DFT results

## Rh2Ge in Pnma, diffusion of interstitial rhodium, path: the easiest that leads in all three directions
r2SCAN on a learned potential's paths results
migration energy for three-dimensional diffusion: 0.97 eV

## Al3Pt2 in P-3m1, diffusion of interstitial aluminum, path: the easiest that leads in all three directions
r2SCAN on a learned potential's paths results
migration energy for three-dimensional diffusion: 1.28 eV